Simulation summary

| Crystal | Space group | System | Method | Remark | Result |
|---|---|---|---|---|---|
| orthorhombic antimony triselenide | Pnma, orthorhombic | electrons | HSE06 with spin–orbit coupling | - | (S²σ/τ)_max at T = 300 K 12 ×10¹⁰ W/(m K² s); (S²σ/τ)_max at T = 600 K 22 ×10¹⁰ W/(m K² s); (S²σ/τ)_max at T = 900 K 31 ×10¹⁰ W/(m K² s) |
| YAlS3 | Pnma | electrons | r²SCAN with spin–orbit coupling | - | (S²σ/τ)_max at T = 300 K 19 ×10¹⁰ W/(m K² s); (S²σ/τ)_max at T = 600 K 45 ×10¹⁰ W/(m K² s); (S²σ/τ)_max at T = 900 K 58 ×10¹⁰ W/(m K² s) |
| BaTaF7 | P21/m, monoclinic | electrons | HSE06 with spin–orbit coupling | The electrons are so heavy that they may hop rather than move in bands, which the calculation assumes | (S²σ/τ)_max at T = 300 K 3.6 ×10¹⁰ W/(m K² s); (S²σ/τ)_max at T = 600 K 2.6 ×10¹⁰ W/(m K² s); (S²σ/τ)_max at T = 900 K 1.9 ×10¹⁰ W/(m K² s) |
| RBBF | R-3c, rhombohedral | electrons | r²SCAN with spin–orbit coupling | - | peak τ-scaled power factor σS²/τ at 600 K under the constraint abs(S) ≥ 100 μV K⁻¹ 9.5 ×10¹⁰ W/(m K² s) |
| Ca(SCN)2·2H2O | Pnma | holes | r²SCAN with spin–orbit coupling | - | (S²σ/τ)_max at T = 300 K 20 ×10¹⁰ W/(m K² s); (S²σ/τ)_max at T = 600 K 35 ×10¹⁰ W/(m K² s); (S²σ/τ)_max at T = 900 K 44 ×10¹⁰ W/(m K² s) |
| cesium tetrafluoroaurate | Immm, orthorhombic | electrons | r²SCAN with spin–orbit coupling | - | (S²σ/τ)_max at T = 300 K 14 ×10¹⁰ W/(m K² s); (S²σ/τ)_max at T = 600 K 13 ×10¹⁰ W/(m K² s); (S²σ/τ)_max at T = 900 K 11 ×10¹⁰ W/(m K² s) |
| Y3BiO6 | Cmc21 | electrons | r²SCAN with spin–orbit coupling | - | (S²σ/τ)_max at T = 300 K 4.3 ×10¹⁰ W/(m K² s); (S²σ/τ)_max at T = 600 K 11 ×10¹⁰ W/(m K² s); (S²σ/τ)_max at T = 900 K 17 ×10¹⁰ W/(m K² s) |
| Sr2Sc2O5 | C2/m, monoclinic | holes | r²SCAN with spin–orbit coupling | - | (S²σ/τ)_max at T = 300 K 15 ×10¹⁰ W/(m K² s); (S²σ/τ)_max at T = 600 K 28 ×10¹⁰ W/(m K² s); (S²σ/τ)_max at T = 900 K 34 ×10¹⁰ W/(m K² s) |
| BaSi(AsO4)2 | C2/m, monoclinic | holes | HSE06 with spin–orbit coupling | - | (S²σ/τ)_max at T = 300 K 17 ×10¹⁰ W/(m K² s); (S²σ/τ)_max at T = 600 K 29 ×10¹⁰ W/(m K² s); (S²σ/τ)_max at T = 900 K 35 ×10¹⁰ W/(m K² s) |
| CdGaAsS | R3m | holes | r²SCAN with spin–orbit coupling | The undoped crystal's own electrons and holes change the coefficient by 10 μV/K or more up to 10¹⁸ per cm³ at 900 K, and the second set's often at heavier doping and lower temperature too. Those values hang on the gap, and on giving electrons and holes the same relaxation time. r2SCAN usually makes a gap too narrow. HSE06 gives these bands a gap of 1.30 eV | peak τ-scaled power factor σS²/τ at 300 K under the constraint abs(S) ≥ 100 μV K⁻¹ 4.9 ×10¹⁰ W/(m K² s) |
| Ta2NiSe7 | C2/m, monoclinic | holes | r²SCAN with spin–orbit coupling | The undoped crystal's own electrons and holes change the coefficient by 10 μV/K or more up to 10²⁰ per cm³ at 300 K, up to 10²¹ at 600 K and up to 10²¹ at 900 K, and the second set's often at heavier doping and lower temperature too. Those values, of which some even have their sign reversed, hang on the overlap, and on giving electrons and holes the same relaxation time. r2SCAN can close a real gap. HSE06 gives these bands no gap | (S²σ/τ)_max at T = 300 K 2.0 ×10¹⁰ W/(m K² s); (S²σ/τ)_max at T = 600 K 4.6 ×10¹⁰ W/(m K² s); (S²σ/τ)_max at T = 900 K 6.2 ×10¹⁰ W/(m K² s) |
| Bi4Ti3O12 | Pc | electrons | r²SCAN with spin–orbit coupling | - | peak τ-scaled power factor σS²/τ at 300 K under the constraint abs(S) ≥ 100 μV K⁻¹ 3.4 ×10¹⁰ W/(m K² s) |